Compound; Space group; Functional; Result
Ca₄AgCd₃; R3̄m, no. 166; DFT-r2SCAN; "bare Drude plasma energy 5.14 eV; lowest plasmon energy ħω_pl 9.93 eV; plasmonic quality factor −ε1/ε2 at 633 nm 0.69; solar absorptivity of the opaque material 29 %; visible light transmittance of a 10 nm film 50 %; bandwidth of hyperbolic dispersion 0.00 eV"
V₆Mo₅Rh; Immm, no. 71; DFT-r2SCAN; "bare Drude plasma energy 5.52 eV; smallest eigenvalue of the unscreened plasma frequency tensor 5.34 eV; lowest plasmon energy ħω_pl 11.09 eV; plasmonic quality factor −ε1/ε2 at 633 nm 0.21; solar absorptivity of the opaque material 33 %; visible light transmittance of a 10 nm film 15 %"
YHf₅; P6̄2m, no. 189; DFT-r2SCAN; "bare Drude plasma energy 3.24 eV; smallest eigenvalue of the unscreened plasma frequency tensor 2.82 eV; lowest plasmon energy ħω_pl 8.65 eV; solar absorptivity of the opaque material 43 %; visible light transmittance of a 10 nm film 20 %; bandwidth of hyperbolic dispersion 0.00 eV"
sillenite-type Bi₁₂GaO₂₀; -; DFT-r2SCAN; "bare Drude plasma energy 1.07 eV; lowest plasmon energy ħω_pl 0.56 eV; width Δ(ħω) of the transparency band above the plasmon 0.82 eV; solar absorptivity of the opaque material 83 %; visible light transmittance of a 10 nm film 90 %; absorptive part ε2 of the interband dielectric function averaged from 800 to 2500 nm 0.67"
Ti2MoCo; Fm-3m; DFT-r2SCAN; "bare Drude plasma energy 5.14 eV; lowest plasmon energy ħω_pl 10.40 eV; solar absorptivity of the opaque material 37 %; visible light transmittance of a 10 nm film 13 %; absorptive part ε2 of the interband dielectric function averaged from 800 to 2500 nm 46"
YScP2; R-3m; DFT-r2SCAN; "bare Drude plasma energy 2.26 eV; lowest plasmon energy ħω_pl 0.57 eV; width Δ(ħω) of the transparency band above the plasmon 0.27 eV; solar absorptivity of the opaque material 61 %; visible light transmittance of a 10 nm film 36 %; bandwidth of hyperbolic dispersion 0.00 eV"
VMoIrSi; F4̄3m, no. 216; DFT-r2SCAN; "bare Drude plasma energy 2.73 eV; lowest plasmon energy ħω_pl 21.28 eV; solar absorptivity of the opaque material 42 %; visible light transmittance of a 10 nm film 8 %; absorptive part ε2 of the interband dielectric function averaged from 800 to 2500 nm 15"
Ti₄GeN₃; P6₃/mmc, no. 194; DFT-r2SCAN; "bare Drude plasma energy 4.33 eV; smallest eigenvalue of the unscreened plasma frequency tensor 4.04 eV; lowest plasmon energy ħω_pl 16.14 eV; plasmonic quality factor −ε1/ε2 at 633 nm 0.57; solar absorptivity of the opaque material 35 %; visible light transmittance of a 10 nm film 23 %"
Sc₅PdAu₄; P4/mmm, no. 123; DFT-r2SCAN; "bare Drude plasma energy 5.48 eV; smallest eigenvalue of the unscreened plasma frequency tensor 4.97 eV; lowest plasmon energy ħω_pl 11.89 eV; plasmonic quality factor −ε1/ε2 at 633 nm 0.71; solar absorptivity of the opaque material 39 %; visible light transmittance of a 10 nm film 63 %"
Mg14InAl; P4/mmm; DFT-r2SCAN; "bare Drude plasma energy 7.33 eV; smallest eigenvalue of the unscreened plasma frequency tensor 7.27 eV; lowest plasmon energy ħω_pl 11.30 eV; plasmonic quality factor −ε1/ε2 at 633 nm 2.6; solar absorptivity of the opaque material 11 %; visible light transmittance of a 10 nm film 22 %"
beta-NiZn; Pm3̄m, no. 221; DFT-r2SCAN; "bare Drude plasma energy 6.43 eV; lowest plasmon energy ħω_pl 14.08 eV; plasmonic quality factor −ε1/ε2 at 633 nm 0.49; solar absorptivity of the opaque material 37 %; visible light transmittance of a 10 nm film 35 %; absorptive part ε2 of the interband dielectric function averaged from 800 to 2500 nm 19"
Y₂ScTe; Amm2, no. 38; r2SCAN+rVV10; "bare Drude plasma energy 1.92 eV; smallest eigenvalue of the unscreened plasma frequency tensor 1.10 eV; lowest plasmon energy ħω_pl 2.58 eV; width Δ(ħω) of the transparency band above the plasmon 0.00 eV; plasmonic quality factor −ε1/ε2 at 633 nm 0.16; solar absorptivity of the opaque material 47 %"
cubic Laves phase PuAl₂; -; DFT-r2SCAN; "bare Drude plasma energy 4.15 eV; lowest plasmon energy ħω_pl 14.29 eV; plasmonic quality factor −ε1/ε2 at 633 nm 0.06; solar absorptivity of the opaque material 40 %; visible light transmittance of a 10 nm film 23 %; absorptive part ε2 of the interband dielectric function averaged from 800 to 2500 nm 43"
HfPdIn; P6̄2c, no. 190; DFT-r2SCAN; "bare Drude plasma energy 1.52 eV; smallest eigenvalue of the unscreened plasma frequency tensor 0.95 eV; lowest plasmon energy ħω_pl 12.60 eV; solar absorptivity of the opaque material 46 %; visible light transmittance of a 10 nm film 18 %; bandwidth of hyperbolic dispersion 0.00 eV"
YbAg₃Al₂; Cmmm, no. 65; DFT-r2SCAN; "bare Drude plasma energy 4.79 eV; smallest eigenvalue of the unscreened plasma frequency tensor 4.43 eV; lowest plasmon energy ħω_pl 10.90 eV; plasmonic quality factor −ε1/ε2 at 633 nm 0.46; solar absorptivity of the opaque material 33 %; visible light transmittance of a 10 nm film 35 %"
Sc₂W₂C₃; C2/m, no. 12; DFT-r2SCAN; "bare Drude plasma energy 3.58 eV; smallest eigenvalue of the unscreened plasma frequency tensor 2.63 eV; lowest plasmon energy ħω_pl 21.07 eV; solar absorptivity of the opaque material 48 %; visible light transmittance of a 10 nm film 32 %; bandwidth of hyperbolic dispersion 0.00 eV"
LaPdCuAu; R3m; DFT-r2SCAN; "bare Drude plasma energy 4.19 eV; smallest eigenvalue of the unscreened plasma frequency tensor 2.86 eV; lowest plasmon energy ħω_pl 9.57 eV; plasmonic quality factor −ε1/ε2 at 633 nm 0.32; solar absorptivity of the opaque material 41 %; visible light transmittance of a 10 nm film 33 %"
Sr₂GaAl₃; Pmm2, no. 25; DFT-r2SCAN; "bare Drude plasma energy 3.62 eV; smallest eigenvalue of the unscreened plasma frequency tensor 2.78 eV; lowest plasmon energy ħω_pl 11.38 eV; plasmonic quality factor −ε1/ε2 at 633 nm 0.29; solar absorptivity of the opaque material 52 %; visible light transmittance of a 10 nm film 48 %"
Pd5AgAu4; P4/mmm; DFT-r2SCAN; "bare Drude plasma energy 6.43 eV; smallest eigenvalue of the unscreened plasma frequency tensor 5.71 eV; lowest plasmon energy ħω_pl 22.44 eV; plasmonic quality factor −ε1/ε2 at 633 nm 0.45; solar absorptivity of the opaque material 35 %; visible light transmittance of a 10 nm film 30 %"
Ca2Pd3InGe4; P-4m2; DFT-r2SCAN; "bare Drude plasma energy 4.99 eV; smallest eigenvalue of the unscreened plasma frequency tensor 4.00 eV; lowest plasmon energy ħω_pl 13.51 eV; plasmonic quality factor −ε1/ε2 at 633 nm 0.62; solar absorptivity of the opaque material 38 %; visible light transmittance of a 10 nm film 44 %"
Sc₃Rh₄In; R3̄m, no. 166; DFT-r2SCAN; "bare Drude plasma energy 2.36 eV; lowest plasmon energy ħω_pl 12.06 eV; plasmonic quality factor −ε1/ε2 at 633 nm 0.27; solar absorptivity of the opaque material 43 %; visible light transmittance of a 10 nm film 40 %; bandwidth of hyperbolic dispersion 0.00 eV"
CaCu6Ga6; Immm; DFT-r2SCAN; "bare Drude plasma energy 5.32 eV; smallest eigenvalue of the unscreened plasma frequency tensor 4.67 eV; lowest plasmon energy ħω_pl 14.17 eV; plasmonic quality factor −ε1/ε2 at 633 nm 0.36; solar absorptivity of the opaque material 30 %; visible light transmittance of a 10 nm film 16 %"
Sn₂AsTe; R3̄m, no. 166; r2SCAN+rVV10; "bare Drude plasma energy 6.49 eV; smallest eigenvalue of the unscreened plasma frequency tensor 5.89 eV; lowest plasmon energy ħω_pl 15.52 eV; plasmonic quality factor −ε1/ε2 at 633 nm 0.67; solar absorptivity of the opaque material 30 %; visible light transmittance of a 10 nm film 12 %"
La₃Si₄; Immm, no. 71; DFT-r2SCAN; "bare Drude plasma energy 3.23 eV; smallest eigenvalue of the unscreened plasma frequency tensor 2.51 eV; lowest plasmon energy ħω_pl 13.62 eV; solar absorptivity of the opaque material 48 %; visible light transmittance of a 10 nm film 32 %; bandwidth of hyperbolic dispersion 0.00 eV"